Calculated properties

1. Ac$_2$Ti$_2$O$_7$ (space group Pnma): r2SCAN unit cell volume (44 atoms) 584.3 Å³
2. NaCu$_4$P$_3$ (space group R-3m): r2SCAN volume of the unit cell (hexagonal axes) 382.0 Å³, number of formula units Z 3, volume per atom 15.92 Å³
3. Ir5Si4 (space group P-3m1): r2SCAN cell volume (9 atoms) 135.7 Å³
4. CaSe2O5 (space group Pbcn): r2SCAN unit cell volume 523.2 Å³, number of formula units Z 4
5. SmMn$_6$Ge$_6$ (space group P6/mmm): r2SCAN unit cell volume 192.0 Å³, number of formula units Z 1
6. double perovskite barium manganese tungstate: SevenNet-l3i5 (machine-learned potential) (remark: not the ground state) unit-cell volume (Z = 4) 580.9 Å³
7. HfZrNb$_2$O$_8$ (space group Pmm2): PBEsol cell volume 124.8 Å³, number of formula units Z 1
8. CsCl-type cobalt monoaluminide: EAM (force field) unit cell volume 21.88 Å³, number of formula units Z 1
9. BiGa2S4 (space group P4/nnc): r2SCAN+rVV10 volume of the unit cell (28 atoms) 672.6 Å³
10. HfCo$_3$ (space group Fm-3m): r2SCAN cell volume V 214.4 Å³, number of atoms in the cell 16
11. WTeO6 (space group R32): r2SCAN volume of the conventional unit cell (hexagonal axes) 582.2 Å³, number of formula units Z 6
12. TlAs (space group F-43m): MACE-MPA-0 (machine-learned potential) unit cell volume 248.4 Å³, number of atoms in the cell 8, volume per atom 31.05 Å³